Calculated properties

## IrFeBi2O8 in Cmmm, orthorhombic
DFT-r2SCAN results
conventional cell volume: 305.1 Å³
number of formula units Z: 2

## RhAu3Sb2 in P2_1/c, monoclinic
r2SCAN+rVV10 results
conventional cell volume: 1428 Å³
number of formula units Z: 12
volume per atom: 19.84 Å³

## Mg3CdZn2O6 in Cm
MACE-MPA-0 (machine-learned potential) results
conventional cell volume: 310.3 Å³
number of formula units Z: 2

## V2NbB2C in P-3m1, trigonal
DFT-r2SCAN results
conventional cell volume: 61.65 Å³
number of formula units Z: 1

## MgGe2Zn2O5 in R3m, rhombohedral
DFT-r2SCAN results
conventional cell volume (hexagonal axes, 30 atoms): 414.9 Å³

## body-centered cubic TeF6
DFT-r2SCAN results
conventional cell volume (Z = 2): 267.8 Å³

## KC2N3 in P21/c
DFT-r2SCAN results
conventional cell volume: 1092 Å³
number of formula units Z: 12

## In2NP in P-3m1
DFT-r2SCAN results
conventional cell volume: 67.12 Å³
number of atoms in the cell: 4

## PdTaF6 in Fm-3m, cubic
DFT-r2SCAN results
conventional cell volume: 632.0 Å³
number of atoms in the cell: 32

## Ta2Ni3PdAu2 in C222, orthorhombic
EAM (force field) results
conventional cell volume (Z = 2): 236.8 Å³
volume per atom: 14.80 Å³

## Na4CuSc2In3ZrS12 in P2/m
r2SCAN+rVV10 results
conventional cell volume: 937.5 Å³
number of atoms in the cell: 46
volume per atom: 20.38 Å³

## NbSCl in P63mc
r2SCAN+rVV10 results
conventional cell volume (Z = 2): 116.7 Å³
volume per atom: 19.45 Å³

## InAlZnO4 in R3m, rhombohedral
DFT-r2SCAN results
conventional cell volume (hexagonal axes): 234.7 Å³
number of atoms in the cell: 21

## Sc6BC in P2/m, monoclinic
PET-MAD-S 1.6 (machine-learned potential) results
conventional cell volume (Z = 1): 163.8 Å³
volume per atom: 20.47 Å³

## La7Os4C9 in C2/m, monoclinic
DFT-r2SCAN results
conventional cell volume (40 atoms): 732.0 Å³
volume per atom: 18.30 Å³

## BaPdAlSi2 in I4mm, tetragonal
WC results
conventional cell volume (Z = 2): 203.7 Å³

## mullite-type PrMn2O5
r2SCAN+U results
conventional cell volume (32 atoms): 378.2 Å³
volume per atom: 11.82 Å³

## Ru2AuGa in P4/mmm, tetragonal
revPBE results
conventional cell volume (Z = 1): 60.60 Å³

## Mg2Pb5Se2Te5 in R3m, rhombohedral
DFT-r2SCAN results
conventional cell volume (hexagonal axes, Z = 3): 1671 Å³
volume per atom: 39.79 Å³

## TaCuAl in I4mm, tetragonal
MS1 results
conventional cell volume (Z = 2): 86.80 Å³

## CsO3Cl in Pmn2_1, orthorhombic
PET-OMAD-S+D3(BJ) (machine-learned potential) results
conventional cell volume (10 atoms): 181.7 Å³

## SbSe2 in Pa-3
rev-vdW-DF2 results
conventional cell volume (Z = 4): 324.6 Å³
volume per atom: 27.05 Å³

## Rb2CuBr3 in Pnma, orthorhombic
r2SCAN+rVV10 results
conventional cell volume (Z = 4): 761.5 Å³
volume per atom: 31.73 Å³

## NiFe2O4 in P-1, triclinic
r2SCAN+U results
conventional cell volume (35 atoms): 364.7 Å³